germanium diselenide (P-3m1, no. 164) / rev-vdW-DF2 / unit cell volume (3 atoms): 68.83 Å³
YTeSe (P4/nmm) / DFT-r2SCAN / unit-cell volume: 158.5 Å³ / number of atoms in the cell: 6
Cs3RbSe2 (P-4m2, no. 115) / r2SCAN+rVV10 / unit cell volume: 282.4 Å³ / number of formula units Z: 1
B2 nickel monoaluminide / DFT-PBE / unit cell volume (2 atoms): 24.21 Å³ / volume per atom: 12.10 Å³
Ca3AlO4F (I4/mcm, no. 140) / DFT-r2SCAN / cell volume V: 437.8 Å³ / number of formula units Z: 4
scandium bromide (Pm-3m, no. 221) / DFT-r2SCAN / volume of the conventional unit cell: 147.3 Å³ / number of atoms in the cell: 4
Cs3ClBr2 (P-3m1) / DFT-r2SCAN / volume of the unit cell (6 atoms): 281.2 Å³
Ta4Nb3W (P4/mmm) / PET-MAD-S 1.6 (machine-learned potential) / unit cell volume: 142.8 Å³ / number of formula units Z: 1 / volume per atom: 17.85 Å³
NiPtCl6 (R-3, no. 148) / r2SCAN+rVV10 / volume of the unit cell (hexagonal axes): 481.4 Å³ / number of atoms in the cell: 24
ScAsS (P4/nmm, no. 129) / LAK / unit cell volume (Z = 2): 112.0 Å³ / volume per atom: 18.67 Å³
Cr8Co4P11As (Pm, no. 6) / DFT-PBE / unit cell volume: 292.8 Å³ / number of formula units Z: 1
VI2Br (C2/m) / r2SCAN+rVV10 / unit cell volume: 527.8 Å³ / number of formula units Z: 4
PbLaAgSeTe2 (Cmcm, no. 63) / DFT-r2SCAN / volume of the unit cell (Z = 4): 730.2 Å³ / volume per atom: 30.43 Å³
montroydite (mercury(II) oxide) / MACE-MPA-0+D3(BJ) (machine-learned potential) / conventional cell volume: 135.5 Å³ / number of atoms in the cell: 8
ScInN2 (P3m1, no. 156) / DFT-PBEsol / volume of the conventional unit cell: 59.13 Å³ / number of formula units Z: 1
AlB2-type ScB2 (P6/mmm) / PET-OMAD-S (machine-learned potential) / volume of the unit cell (3 atoms): 29.48 Å³
Zr3TiAg4In4 (P-43m) / DFT-PBEsol / unit cell volume: 259.3 Å³ / number of formula units Z: 1
BaSrHgBi2 (Cmc2_1, no. 36) / PET-OMat-S+D3(BJ) (machine-learned potential) / volume of the unit cell: 719.4 Å³ / number of atoms in the cell: 20 / volume per atom: 35.97 Å³
LaNi2P2 (I4/mmm, no. 139) / RPBE / unit cell volume: 159.3 Å³ / number of atoms in the cell: 10
KGaSe2 (I-42d, no. 122) / DFT-PBEsol / cell volume V (Z = 4): 452.6 Å³ / volume per atom: 28.29 Å³
Mn6C2O (P42/mnm) / DFT-r2SCAN / volume of the unit cell: 198.4 Å³ / number of atoms in the cell: 18
ilmenite-type ZnSnO3 (R-3) / DFT-r2SCAN / unit cell volume (hexagonal axes, 30 atoms): 343.7 Å³
CsYOS (Pmm2, no. 25) / MACE-MPA-0 (machine-learned potential) / cell volume (4 atoms): 123.2 Å³ / volume per atom: 30.81 Å³
Mg2Ir3Sb (P-3m1, no. 164) / DFT-r2SCAN / unit cell volume (Z = 1): 92.22 Å³
ScMo5 (P4/mmm, no. 123) / r2SCAN-L / conventional cell volume: 99.57 Å³ / number of formula units Z: 1 / volume per atom: 16.60 Å³
InSbI6 (R3) / PBE+D3(BJ) / unit cell volume (hexagonal axes, 24 atoms): 946.7 Å³
H2HgSnO4 (Pmc21) / DFT-r2SCAN / volume of the conventional unit cell (Z = 2): 177.4 Å³
W3CrB4 (Imm2, no. 44) / DFT-r2SCAN / conventional cell volume: 157.8 Å³ / number of atoms in the cell: 16
GaAlNAs (Pmm2, no. 25) / AM05 / unit cell volume: 64.12 Å³ / number of formula units Z: 1 / volume per atom: 16.03 Å³
TiPtGe (P6_3/mmc, no. 194) / r2SCAN+D3(BJ)+SOC / unit cell volume (6 atoms): 90.47 Å³
In2NP (P3m1, no. 156) / PET-OMat-S (machine-learned potential) / unit cell volume: 251.8 Å³ / number of atoms in the cell: 12
Nb2Se2S (P2_1/m, no. 11) / DFT-r2SCAN / cell volume: 196.4 Å³ / number of formula units Z: 2